DFT results

1. zinc-blende ZnS [F-43m]: r2SCAN Debye-averaged speed of sound 3.27 km s⁻¹, maximum sound velocity over all directions 5.97 km s⁻¹, minimum sound velocity over all directions 2.29 km s⁻¹, polycrystalline acoustic impedance 22.9 MRayl, Cahill's glass limit of the phonon thermal conductivity at 300 K 0.79 W/m·K